Computed values

Sr2GeSe4 [P21, No. 4]
functional: r²SCAN+rVV10
formation energy: -1.51 eV/atom

Mg3IrSn3 [P63/mmc, No. 194]
functional: r2SCAN
interband ε2 (0.5 eV): 127
interband ε2 (0.75 eV): 58
interband ε2 (1 eV): 33
interband ε2 (1.25 eV): 30
interband ε2 (1.5 eV): 33
interband ε2 (2 eV): 27

Mg2RuCu [P4/mmm, No. 123], +2% isotropic strain within the (110) plane
functional: r2SCAN
lattice constant a: 4.174 Å
lattice constant c: 3.491 Å
density: 5.825 g/cm³
mean distance to the nearest neighbour: 2.721 Å
shortest distance from Ru to its first shell of neighbours: 2.721 Å
longest distance from Ru to its first shell of neighbours: 3.003 Å

Cu2InAlSe2S2 [C2]
functional: r2SCAN
mean electron effective mass: 0.17 m_e

Na3NiIn2O6 [C2/m, No. 12]
functional: r²SCAN+U shifted to the HSE06 gap
calculated onset above band gap: 0.09 eV
onset of direct absorption at 10 per μm: 2.87 eV
direct absorption at 589 nm: 0.00 per μm
efficiency of an ideal solar cell 0.5 μm thick by direct absorption: 9.7 %

glassy Hf21.4Y11.4La2.9O64.3
functional: r2SCAN
remark: a learned potential made the glass
static dielectric constant: 20.665

NiPd8In3 [Fmmm], double counting: fixed, kelvin: 600
functional: PBEsol+DMFT at 600 K with a fixed double counting, paramagnetic
paramagnet's gap by DMFT: 0.0 eV
paramagnet's largest lasting local moment along one axis by DMFT: 0.80 μB
largest instantaneous local moment along one axis by DMFT: 1.05 μB

Cs2MnTaS4 [Fddd]
functional: r²SCAN+rVV10
magnetisation: 0.19 T

BaCoTeO6 [C2, No. 5], absolute temperature 300 K
functional: r²SCAN+U
lattice thermal conductivity: 6.0 W/(m K)
isotopically pure lattice thermal conductivity: 6.1 W/(m K)
lattice thermal conductivity in 100 nm grains: 4.3 W/(m K)
lattice thermal diffusivity: 2.8 mm²/s
isochoric heat capacity: 2.14 MJ/(m³ K)
heat capacity weighted anharmonic linewidth percent of frequency: 1.6

FeCu4ZnAl2 [P4/mmm, No. 123]
functional: r2SCAN
interband ε2 (3 eV): 13
interband ε2 (5 eV): 8.0

Zr2Pd–diamond(110) interface
functional: r²SCAN with HSE06 band edges
remark: this method failed its lab check
electron barrier: 4.31 eV
hole barrier: 0.99 eV

Ca3La2UP6 [C2/m, No. 12]
functional: r²SCAN+rVV10
formation energy: -1.44 eV/atom

ScIn2F5 [C2/c, No. 15]
functional: r2SCAN
remark: has imaginary modes; without LO-TO splitting
highest zone-center phonon frequency: 537 cm-1

YOCl [R-3m], at 600 K
functional: r²SCAN+rVV10
median speed (heat carriers along the worst direction): 1.8 km/s
median lifetime (heat carriers along the worst direction): 31 ps

ScMgNi [I4mm]
functional: r2SCAN
mean Bader basin volume (Sc): 13.2 Å³
mean Bader basin volume (Mg): 10.5 Å³
mean Bader basin volume (Ni): 29.9 Å³

EuAsO2I [P21/m, No. 11]
functional: r2SCAN
mean Bader charge (Eu): 1.58 e
mean Bader charge (As): 1.69 e
mean Bader charge (O): -1.28 e
mean Bader charge (I): -0.72 e